First-principles data

GaBa₂Se (space group Cmcm, No. 63) was studied in DFT (r2SCAN), where its conventional cell volume equals 594.0 Å³ and its number of atoms in the cell equals 16.
Within HSEsol, ZnCdP₄ (space group Pc, No. 7) is found to have a conventional cell volume of 252.1 Å³, a number of formula units Z of 2 and a volume per atom of 21.01 Å³.
Within hybrid DFT (HSE06), GaZr₂B (space group R3̄m, No. 166) is found to have a conventional cell volume (hexagonal axes) of 212.3 Å³, a number of formula units Z of 3 and a volume per atom of 17.69 Å³.
Within PET-OMat-S (machine-learned potential), InPt₂ (space group P6₃/mmc, No. 194) is found to have a conventional cell volume of 104.0 Å³, a number of atoms in the cell of 6 and a volume per atom of 17.33 Å³.